First-principles data

Zr$_2$IrCu [P2$_1$/m, No. 11] was studied in DFT-r2SCAN, where its ε$_2$^inter(3 eV) equals 15 and its ε$_2$^inter(5 eV) equals 11.
Within DFT-r2SCAN, ZrPtZn [Cmcm, No. 63] is found to have an ε$_2$^inter(3 eV) of 14 and an ε$_2$^inter(5 eV) of 11.